Computed values

When Hf4NiN2 (space group Cmcm, orthorhombic) is calculated with r²SCAN, the cell volume V is 403.8 Å³ and the number of atoms in the cell is 28.
When LaRhF7 (space group P21/c, monoclinic) is calculated with r²SCAN, the cell volume V is 563.8 Å³ and the number of formula units Z is 4.
We ran LDA on HfPd2Cu (space group P4/mmm) and found that its cell volume V (4 atoms) is 58.79 Å³.
We ran HSE06 on Ag2HgSiO4 (space group Fmm2, orthorhombic) and found that its cell volume V is 467.5 Å³ and its number of formula units Z is 4.
When LiAlP2S6 (space group R3, rhombohedral) is calculated with r²SCAN+rVV10, the cell volume V (hexagonal axes) is 589.5 Å³, the number of formula units Z is 3 and the volume per atom is 19.65 Å³.
We ran r²SCAN+rVV10 on Eu2IBrF2 (space group Pmma, orthorhombic) and found that its cell volume V (Z = 2) is 284.6 Å³.
When NiIr2Cu5 (space group Pmmm, orthorhombic) is calculated with PET-OMat-S (machine-learned potential), the cell volume V (8 atoms) is 100.3 Å³.
When marcasite RuP2 is calculated with r²SCAN0, the cell volume V (Z = 2) is 85.26 Å³.
We ran HISS on In2CO (space group I-42d, tetragonal) and found that its cell volume V (16 atoms) is 255.2 Å³ and its volume per atom is 15.95 Å³.
We ran r²SCAN on Ba2RhTaO6 (space group Fm-3m, cubic) and found that its cell volume V is 531.6 Å³ and its number of atoms in the cell is 40.
When CoPtGe (space group F-43m, cubic) is calculated with r²SCAN, the cell volume V (12 atoms) is 176.6 Å³ and the volume per atom is 14.72 Å³.
We ran PBE on RhCo3 (space group Cmmm, orthorhombic) and found that its cell volume V (Z = 2) is 95.97 Å³.
When CdTe (space group P63/mmc, hexagonal) is calculated with PET-OMat-S (machine-learned potential), the cell volume V (4 atoms) is 117.1 Å³.
We ran PBEsol on Ca2STe (space group R-3m) and found that its cell volume V (hexagonal axes) is 317.6 Å³ and its number of atoms in the cell is 12.
We ran SevenNet-l3i5 (machine-learned potential) on MnGaAl (space group P42/mmc, tetragonal) and found that its cell volume V is 95.61 Å³ and its number of atoms in the cell is 6.
When TaC (space group P63/mmc) is calculated with PET-MAD-S 1.6 (machine-learned potential), the cell volume V (Z = 2) is 51.96 Å³.